Computed values

With HSEsol, we obtain for Sc7NbMo12O48 (P1) a volume of the conventional unit cell of 1222 Å³ and a number of formula units Z of 1.

With PBE, we obtain for Zr<sub>2</sub>CaSrO<sub>6</sub> (P4/mmm, #123) a cell volume of 142.6 Å³, a number of formula units Z of 1 and a volume per atom of 14.26 Å³.

With r2SCAN, we obtain for Cs2BaCd2S4 (C2/m) a unit cell volume of 585.6 Å³, a number of atoms in the cell of 18 and a volume per atom of 32.53 Å³.

With r2SCAN, we obtain for V<sub>2</sub>Pb<sub>3</sub>SrO<sub>8</sub> (Amm2, #38) a volume of the conventional unit cell of 376.4 Å³ and a number of formula units Z of 2.

With SCAN, we obtain for SrCu2Ge (R-3m) a conventional cell volume (hexagonal axes) of 240.1 Å³ and a number of formula units Z of 3.

With PBEsol, we obtain for KCl<sub>2</sub> (C2/m, #12) a unit cell volume of 368.6 Å³, a number of atoms in the cell of 12 and a volume per atom of 30.72 Å³.

Calculations on ZnSe with Stillinger-Weber (force field) yield a conventional cell volume of 182.2 Å³ and a number of atoms in the cell of 8.

Calculations on AlGaPd<sub>2</sub>In<sub>4</sub> (P-6m2, #187) with PBEsol yield a unit cell volume of 160.4 Å³, a number of formula units Z of 1 and a volume per atom of 20.05 Å³.

With r2SCAN, we obtain for Co4Ru3 (I4/mmm) a conventional cell volume of 170.2 Å³ and a number of atoms in the cell of 14.

With r2SCAN, we obtain for Cu3PTe4 (P-43m) a unit cell volume (8 atoms) of 205.7 Å³.

With PBE+U, we obtain for Co<sub>6</sub>VPO<sub>12</sub> (P1, #1) a cell volume V (20 atoms) of 204.6 Å³.

Calculations on BiZn<sub>4</sub>Ag<sub>8</sub> (I4/mmm, #139) with r2SCAN yield a unit cell volume (Z = 2) of 454.0 Å³.

Calculations on LiHg(BF4)F2 (P1) with r2SCAN yield a unit cell volume of 121.2 Å³ and a number of formula units Z of 1.

With r2SCAN, we obtain for Ho2Pt2O7 (Fd-3m) a volume of the conventional unit cell of 1044 Å³ and a number of atoms in the cell of 88.

Calculations on bcc Ta with PBEsol yield a unit cell volume of 35.28 Å³, a number of atoms in the cell of 2 and a volume per atom of 17.64 Å³.

Calculations on CoZr<sub>6</sub>Sb<sub>2</sub> (P-62m, #189) with r2SCAN yield a volume of the unit cell (Z = 1) of 191.1 Å³.

With WC, we obtain for Cd<sub>3</sub>Hg<sub>2</sub>Te<sub>5</sub> (R3m, #160) a unit-cell volume (hexagonal axes, 30 atoms) of 1038 Å³.

With PBEsol, we obtain for α-MoB<sub>2</sub> (P6/mmm, #191) a volume of the unit cell of 25.92 Å³ and a number of formula units Z of 1.

With r2SCAN+rVV10, we obtain for S8O (Pca21) a unit-cell volume of 834.8 Å³, a number of atoms in the cell of 36 and a volume per atom of 23.19 Å³.

With r2SCAN+rVV10, we obtain for AlNi<sub>2</sub> (Cmc2<sub>1</sub>, #36) a unit cell volume of 138.4 Å³ and a number of atoms in the cell of 12.

Calculations on Zn<sub>3</sub>Li<sub>2</sub> (P-3m1, #164) with HSE06 yield a unit cell volume of 83.30 Å³ and a number of atoms in the cell of 5.

Calculations on PaAgF<sub>6</sub> (R-3m, #166) with r2SCAN yield a volume of the conventional unit cell (hexagonal axes, 24 atoms) of 378.7 Å³.

With PBEsol, we obtain for RbCsHOF (Cm, #8) a conventional cell volume (10 atoms) of 225.7 Å³.

Calculations on TaPtS4 (P2/m) with rev-vdW-DF2 yield a volume of the unit cell (Z = 1) of 118.5 Å³.